{"formula": "Rb2SnF6 (rubidium hexafluorostannate)", "sg": "P-3m1, No. 164", "xc": "r²SCAN", "volume of the conventional unit cell (9 atoms) [Å³]": 151.3, "volume per atom [Å³]": 16.81}
{"formula": "BiGaF6", "sg": "R-3", "xc": "PBE0+SOC", "volume of the conventional unit cell (hexagonal axes, 24 atoms) [Å³]": 394.2}
{"formula": "Sr3Ca3As4P2", "sg": "P-62m", "xc": "PBEsol", "volume of the conventional unit cell (12 atoms) [Å³]": 324.9}
{"formula": "vacancy-ordered double perovskite cesium hafnium chloride", "xc": "PBE", "volume of the conventional unit cell [Å³]": 1245, "number of atoms in the cell": 36}
{"formula": "Rb3Nb8O12", "sg": "I4mm, No. 107", "xc": "r²SCAN", "volume of the conventional unit cell [Å³]": 685.9, "number of formula units Z": 2}
{"formula": "Sc2CoNi5B4", "sg": "Cmmm", "xc": "PBEsol", "volume of the conventional unit cell (Z = 2) [Å³]": 243.2}
{"formula": "SrGaGeH", "sg": "P3m1, No. 156", "xc": "PBEsol", "volume of the conventional unit cell [Å³]": 74.11, "number of formula units Z": 1, "volume per atom [Å³]": 18.53}
{"formula": "NaAg2TaS4", "sg": "I-42m, No. 121", "xc": "r2SCAN+rVV10", "volume of the conventional unit cell [Å³]": 386.4, "number of formula units Z": 2, "volume per atom [Å³]": 24.15}
{"formula": "B2 cadmium oxide", "xc": "r²SCAN", "volume of the conventional unit cell [Å³]": 24.10, "number of formula units Z": 1}
{"formula": "BeZnTe2", "sg": "Pmc2_1, No. 26", "xc": "PET-MAD-S 1.6 (machine-learned potential)", "volume of the conventional unit cell (8 atoms) [Å³]": 204.6}
{"formula": "GaCr2TiN2", "sg": "P6_3/mmc, No. 194", "xc": "r²SCAN", "volume of the conventional unit cell (12 atoms) [Å³]": 133.1}
{"formula": "Pb3CdSn2TeSe5", "sg": "Cmmm, No. 65", "xc": "PET-OMat-S (machine-learned potential)", "volume of the conventional unit cell [Å³]": 700.3, "number of formula units Z": 2}